| compound | space group | functional | remark | result |
|---|---|---|---|---|
| Mo (molybdenum) | - | DFT-PBEsol | - | conventional cell volume (2 atoms) 30.64 Å³; volume per atom 15.32 Å³ |
| Co3NiSi8 | R-3m | DFT-PBE | - | conventional cell volume (hexagonal axes, Z = 3) 464.4 Å³ |
| V3InN | Pm-3m | DFT-r2SCAN | - | unit cell volume 67.45 Å³; number of formula units Z 1 |
| Mn2Al3 | P4132 | DFT-r2SCAN | - | volume of the unit cell 279.4 Å³; number of formula units Z 4 |
| Pb2CdS3 | I4/mmm | SevenNet-0 (machine-learned potential) | - | unit cell volume (12 atoms) 305.3 Å³ |
| ZrTi2C | Cmmm | DFT-PBEsol | - | cell volume V 123.5 Å³; number of atoms in the cell 8 |
| Tl4MgCl6 | Im-3m | r²SCAN+rVV10 | - | unit cell volume 716.1 Å³; number of atoms in the cell 22 |
| Ba2GaSi3 | Pmm2 | HISS+SOC | - | conventional cell volume 152.4 Å³; number of formula units Z 1; volume per atom 25.40 Å³ |
| CoNb3Se8 | P2/m | r²SCAN+rVV10 | - | volume of the unit cell (24 atoms) 521.0 Å³; volume per atom 21.71 Å³ |
| VGaF3 | Pm-3m | DFT-r2SCAN | - | volume of the conventional unit cell (5 atoms) 69.73 Å³; volume per atom 13.95 Å³ |
| Eu2CoGa6 | Fm-3m | DFT-PBE | - | unit cell volume 685.1 Å³; number of atoms in the cell 36 |
| La2Cu3Al5 | P4mm | DFT-r2SCAN | - | unit cell volume 191.2 Å³; number of formula units Z 1 |
| CdScAsS | R3m | DFT-PBEsol | doubtful: it relaxed to a cell whose proportions differ from the given one's by over 8% | conventional cell volume (hexagonal axes, Z = 3) 313.7 Å³; volume per atom 26.14 Å³ |
| Sc3Hf3MnSe2 | P-62m | rVV10 | - | cell volume V 178.1 Å³; number of atoms in the cell 9 |
| Ag3BS4 | Pmn2_1 | DFT-r2SCAN | - | cell volume 306.6 Å³; number of atoms in the cell 16 |
| tetragonal perovskite lead(II) titanate | - | DFT-PBEsol | - | cell volume 63.51 Å³; number of atoms in the cell 5; volume per atom 12.70 Å³ |